DFT results

Crystal, Space group, Functional, Real part of the dielectric function at 633 nm, Imaginary relative permittivity (2nk) at 633 nm
Ni6Ge2Si, "P-62m, #189", r²SCAN, 0.12, 27
YbNiSi2, "Cmcm, #63", r²SCAN, 1.0, 10
La3IrAl3Si2, "P-62m, #189", r²SCAN, 11, 22
ScCo3B, "Pm-3m, #221", r²SCAN, 2.0, 24
SnIr2Te6, "C2/m, #12", r2SCAN+rVV10, 9.9, 17
K3Ga2Sb2, "Immm, #71", r2SCAN+rVV10, 9.6, 5.0
plutonium antimonide, "P4/mmm, #123", r2SCAN+rVV10, 0.62, 19
YZrSb2, "R-3m, #166", r2SCAN+rVV10, 6.8, 12
Rh6Zn5Sb, "Immm, #71", r²SCAN, 1.3, 19
ScNiPdIn, F-43m, r²SCAN, -3.0, 11
Hf5Rh4Pd, P4/mmm, r²SCAN, -7.8, 7.8
Ca5In, "P4/mmm, #123", r²SCAN, -8.6, 4.5
Ag5Zn5Ga2, "C2/m, #12", r²SCAN, -26, 20
IrPdAl4, "C2/m, #12", r²SCAN, 10, 18
Mg2Rh5GaP2, "P4/mbm, #127", r²SCAN, -0.38, 14
SrPt2GeSb, "P21/m, #11", r²SCAN, -6.5, 12